DFT results

Within r²SCAN, the 197Au Mössbauer effect in HoAu in Pm-3m, no. 221 is found to have a quadrupole splitting (Au) of 0.00 mm/s.

Y3Cu4Ge2Si2 in Immm, no. 71 was studied in r²SCAN, where its plasma frequency equals 3.15 eV, its rms Fermi velocity equals 5.99 ×10⁵ m/s, its resistivity times mean free path equals 31.3 ×10⁻¹⁶ Ω m², its lowest plasma frequency equals 2.39 eV, its highest plasma frequency equals 3.88 eV and its resistivity times mean free path along best axis equals 22.7 ×10⁻¹⁶ Ω m².

MgHg2ZnTe4 in P-4m2 was studied in LDA (remark: doubtful: it includes the strain energy of another functional's geometry), where its formation energy equals -0.3 eV per atom.

Sm3Cu2CmO8 in P4mm, no. 99 was studied in r²SCAN, where its volume equals 13 Å³ per atom.